Simulation summary

Calculations on Ag2MnSnS4 (silver manganese tin sulfide) (I-42m, no. 121) with HSE06 yield a unit cell volume (16 atoms) of 331.4 Å³.

With PBE, we obtain for ZrBH (R-3m) a unit cell volume (hexagonal axes) of 174.6 Å³ and a number of formula units Z of 6.

Calculations on AlGaPSb (Pmm2, no. 25) with PBEsol yield a unit cell volume of 97.13 Å³ and a number of atoms in the cell of 4.

With PBEsol, we obtain for Pd2CuIn (P4/mmm) a unit cell volume (4 atoms) of 59.78 Å³.

Calculations on intermetallic Au6AgIn3 (P2_1/m, no. 11) with PBEsol yield a unit cell volume (20 atoms) of 391.0 Å³.

With r²SCAN, we obtain for F40GaMg8Sb7 (P1, no. 1) a unit cell volume of 757.1 Å³ and a number of atoms in the cell of 56.

Calculations on 3R-AgInO2 with RPBE yield a unit cell volume (hexagonal axes) of 190.6 Å³ and a number of formula units Z of 3.

With r²SCAN+rVV10, we obtain for Ga2AlTe3 (Cm) a unit cell volume of 739.0 Å³ and a number of formula units Z of 4.

Calculations on AgNbO3 (silver niobium oxide) (R3c, no. 161) with HSE06 yield a unit cell volume (hexagonal axes) of 368.7 Å³ and a number of formula units Z of 6.

Calculations on K2NbO3(OH) (Fdd2) with r²SCAN yield a unit cell volume of 1696 Å³, a number of atoms in the cell of 128 and a volume per atom of 13.25 Å³.

Calculations on As2In4NSb (P3m1, no. 156) with r²SCAN yield a unit cell volume (8 atoms) of 212.3 Å³ and a volume per atom of 26.54 Å³.

With r²SCAN, we obtain for Mn7GaN2 (manganese gallium nitride) (P4/mmm, no. 123) a unit cell volume of 125.0 Å³ and a number of formula units Z of 1.

Calculations on AlGa4P2Sb3 (P1, no. 1) with PET-MAD-S 1.6+D3(BJ) (machine-learned potential) yield a unit cell volume of 247.5 Å³, a number of formula units Z of 1 and a volume per atom of 24.75 Å³.

With PBEsol, we obtain for SrCo2P2 (strontium cobalt phosphide) (I4/mmm, no. 139) a unit cell volume (Z = 2) of 158.4 Å³.

Calculations on MgO6Pb2Te (Fm-3m, no. 225) with PBEsol yield a unit cell volume (40 atoms) of 506.8 Å³.

With r²SCAN+rVV10, we obtain for Sr3CaBr8 (I4/mmm) a unit cell volume (24 atoms) of 773.9 Å³ and a volume per atom of 32.25 Å³.

Calculations on Cu5Sn (P-6m2) with MACE-MPA-0 (machine-learned potential) yield a unit cell volume (6 atoms) of 88.57 Å³ and a volume per atom of 14.76 Å³.

With PET-OMat-S (machine-learned potential), we obtain for intermetallic BaSrIn2Al2 (P4mm, no. 99) a unit cell volume (6 atoms) of 184.3 Å³.

With HSE06, we obtain for WTaTiC3 (tungsten tantalum titanium carbide) (P-6, no. 174) a unit cell volume (Z = 1) of 64.74 Å³.

With HSE06, we obtain for RbMgTaO4 (P21/m) a unit cell volume (Z = 2) of 218.4 Å³.

Calculations on Ti3Mo2WSe12 (titanium molybdenum tungsten selenide) (P-62m, no. 189) with GFN1-xTB (tight binding) (remark: doubtful: it relaxed to a cell whose proportions differ from the given one's by over 8%) yield a unit cell volume (18 atoms) of 349.8 Å³ and a volume per atom of 19.43 Å³.

With r²SCAN, we obtain for O8P2W (P2_1/c, no. 14) a unit cell volume of 647.2 Å³ and a number of formula units Z of 4.

Calculations on pre-perovskite O3PbTi with PET-MAD-S 1.6 (machine-learned potential) yield a unit cell volume (Z = 8) of 586.7 Å³.

Calculations on Mg3Pd4Pt3P2 (magnesium palladium platinum phosphide) (Cmmm, no. 65) with r²SCAN yield a unit cell volume of 404.9 Å³, a number of formula units Z of 2 and a volume per atom of 16.87 Å³.